Simulation summary

zircon-type DyO$_{4}$V by PBE+D3 -> elastic stiffness constant C$_{33}$ 308 GPa, elastic stiffness constant C$_{44}$ 45.8 GPa, elastic stiffness constant C$_{66}$ 16.8 GPa [experiment: C66 15 GPa (tetragonal I4_1/amd, 298 K, Brillouin scattering)]
matlockite-type BrFPb by BEEF-vdW -> elastic stiffness constant C$_{33}$ 11.0 GPa, elastic stiffness constant C$_{44}$ 9.3 GPa, elastic stiffness constant C$_{66}$ 20.5 GPa